Calculated properties

- Zn2SeO (space group P-4m2, no. 115): HISS calculated direct band gap 2.082 eV, isotropic shear modulus μ (Hill approximation) 37.69 GPa, E_VRH 100.5 GPa, C11 172.4 GPa, C12 70.45 GPa, C13 82.72 GPa
- Cu2SbF8 (space group C2/m): r²SCAN magnetic moment at the Cu site 0.43 Bohr magnetons